Crystal, Space group, Functional, Result
Ti6N (titanium nitride), P-31m, r²SCAN, cell volume 107.7 Å³; number of formula units Z 1
Rb2CuCl3 (rubidium copper chloride), Pnma, r²SCAN+rVV10, cell volume (24 atoms) 662.4 Å³